Calculated properties

tetragonal IrMg4Pd3 in P4/mmm, no. 123; r2SCAN meta-GGA; Mg–Ir nearest-neighbor distance 2.67 angstrom; Mg–Pd nearest-neighbor distance 2.71 angstrom
trigonal HgMgSeTe in P3m1, no. 156; SevenNet-0 (machine-learned potential); B_0 38 GPa
tetragonal F6Fe2Zn in P42/mnm, no. 136; r2SCAN+U; mean Bader charge on zinc atoms 1.53 e; mean Bader charge on iron atoms 1.61 e; mean Bader charge on fluorine atoms -0.79 e
Co4B6O13 in I-43m, neutral Cu interstitial, 46-atom cell; r2SCAN meta-GGA (remark: not the ground state); cell spin magnetic moment 23 Bohr magnetons; largest local spin magnetic moment μ_spin 2.562 Bohr magnetons
tetragonal Mn4RhTa5 in P4/mmm, no. 123; MACE-MPA-0 (machine-learned potential); lowest zone-center optical phonon frequency (negative if imaginary) 49.96 1/cm
hexagonal B8MnTi3 in P6/mmm, no. 191; r2SCAN meta-GGA; direction-averaged CLTE at 300 K (full QHA with r2SCAN) 5.9 ppm/K; percentage of the positive CTE contribution offset by negative-Grüneisen modes at 300 K (r2SCAN) 0.00 %
orthorhombic Cu2GeZr in Cmcm, no. 63; r2SCAN meta-GGA; 3d-projected local density of states at the Fermi level per eV per copper atom 0.082; 4d-projected local density of states at the Fermi level per eV per zirconium atom 0.86; 4s-projected local density of states at the Fermi level per eV per germanium atom 0.011; 4p-projected local density of states at the Fermi level per eV per germanium atom 0.12
CrH2C4PO4 in Cmce; r2SCAN+rVV10 shifted to the HSE06 gap; a-axis refractive index at 589 nm 2.21; RI at 589 nm (along b) 2.01; refractive index n in the crystallographic c direction at λ = 589 nm 2.15